DFT results

Cd7Cu (Cmmm) / HSE06 / volume of the conventional unit cell (Z = 2) 338.6 Å³ / volume per atom 21.17 Å³
TaNb2W3 (#123) / HISS+SOC / volume of the conventional unit cell 99.94 Å³ / number of atoms in the cell 6 / volume per atom 16.66 Å³
Al12CoNi2 (#12) / PBEsol / volume of the conventional unit cell 452.5 Å³ / number of formula units Z 2
Ti8O13 (#148) / PBE / volume of the conventional unit cell (hexagonal axes, 63 atoms) 736.8 Å³
Ni2Pt9Ag (#123) / r2SCAN / volume of the conventional unit cell (Z = 1) 176.8 Å³
IrPdGeSi (#6) / PET-OMat-S (machine-learned potential) / volume of the conventional unit cell (Z = 2) 124.1 Å³
Rb2Pd (#225) / r2SCAN+rVV10 / volume of the conventional unit cell (Z = 4) 510.4 Å³ / volume per atom 42.53 Å³
SrLa2P2Cl2 (#9) / PET-MAD-S 1.6 (machine-learned potential) / volume of the conventional unit cell 750.0 Å³ / number of atoms in the cell 28
GeSi11 (#5) / GFN1-xTB (tight binding) / volume of the conventional unit cell (Z = 2) 532.4 Å³
Ta2Nb4Al7 (R-3m) / r2SCAN / volume of the conventional unit cell (hexagonal axes, 39 atoms) 632.7 Å³
Mg2HgN2 (#139) / HSE06 / volume of the conventional unit cell (Z = 2) 129.3 Å³ / volume per atom 12.93 Å³
BaSbTe2F (#12) / PET-MAD-S 1.6+D3(BJ) (machine-learned potential) / volume of the conventional unit cell (20 atoms) 613.2 Å³